1. Sc₂In₂Se in R3̄m: GGA-PBEsol net magnetisation per formula unit 0.00 Bohr magnetons
2. ScNi₂P₂ in Pnma: r²SCAN net magnetisation per formula unit 0.00 Bohr magnetons
3. ScIn₇N₈ in Cm: r²SCAN net magnetisation per formula unit 0.00 Bohr magnetons
4. Na2MnCl4 in Pbam: r²SCAN (remark: other calculations of this phase find no net moment) net magnetisation per formula unit 5.00 Bohr magnetons